r2SCAN+rVV10 run on ordered Cd₀.₅Zn₀.₅Te₀.₅Se₀.₅ (space group R3m, #160) finished: shear modulus of elasticity = 19.1 GPa, elastic modulus = 51.2 GPa, transverse contraction ratio = 0.34, theoretical density = 5.65 g/cm^3, bulk modulus B = 53.0 GPa, universal anisotropic index = 0.98
r2SCAN run on Sc8N5 (space group R-3m) finished: shear modulus of elasticity = 91 GPa, elastic modulus = 224 GPa
r2SCAN run on CaGa₄S₇ (space group Pmn2₁, #31) finished: shear modulus of elasticity = 17.4 GPa, elastic modulus = 41.6 GPa, transverse contraction ratio = 0.20, theoretical density = 3.15 g/cm^3, bulk modulus B = 22.9 GPa, universal anisotropic index = 0.45
r2SCAN run on La₄Ga₂Ge₅ (space group P2/m, #10) finished: shear modulus of elasticity = 48.7 GPa, elastic modulus = 119 GPa, transverse contraction ratio = 0.22, theoretical density = 6.52 g/cm^3, bulk modulus B = 71.9 GPa, universal anisotropic index = 0.17
r2SCAN run on Ca₂Ga₂GeO₇ (space group P2₁, #4) finished: shear modulus of elasticity = 34.5 GPa, elastic modulus = 92.3 GPa, transverse contraction ratio = 0.34, theoretical density = 4.16 g/cm^3, bulk modulus B = 93.6 GPa, universal anisotropic index = 2.1
r2SCAN run on ordered Cd₀.₂Zn₀.₈O (space group Cmc2₁, #36) finished: shear modulus of elasticity = 35 GPa, elastic modulus = 98 GPa
r2SCAN+rVV10 run on K₂NiC₂₅N(PF₆)F₄ (space group P1, #1) finished: shear modulus of elasticity = 54 GPa, elastic modulus = 132 GPa
r2SCAN run on CuAg8 (space group I4/mmm) finished: shear modulus of elasticity = 31.0 GPa, elastic modulus = 84.8 GPa, transverse contraction ratio = 0.37, theoretical density = 10.3 g/cm^3, bulk modulus B = 107 GPa, universal anisotropic index = 1.5
r2SCAN run on MgCoSi (space group P4/nmm, #129) finished: shear modulus of elasticity = 66.1 GPa, elastic modulus = 166 GPa, transverse contraction ratio = 0.25, theoretical density = 4.26 g/cm^3, bulk modulus B = 112 GPa, universal anisotropic index = 0.36
r2SCAN run on Sr₃MnN₃ (space group P6₃/m, #176) finished: shear modulus of elasticity = 36.1 GPa, elastic modulus = 90.8 GPa, transverse contraction ratio = 0.26, theoretical density = 4.49 g/cm^3, bulk modulus B = 60.8 GPa, universal anisotropic index = 0.10
r2SCAN+rVV10 run on In2SnGeTe4 (space group P2/m) finished: shear modulus of elasticity = 20.1 GPa, elastic modulus = 53.1 GPa, transverse contraction ratio = 0.32, theoretical density = 6.60 g/cm^3, bulk modulus B = 49.6 GPa, universal anisotropic index = 1.1
r2SCAN run on Ta₂SnB (space group P6₃/mmc, #194) finished: shear modulus of elasticity = 77.9 GPa, elastic modulus = 203 GPa, transverse contraction ratio = 0.31, theoretical density = 12.6 g/cm^3, bulk modulus B = 173 GPa, universal anisotropic index = 0.88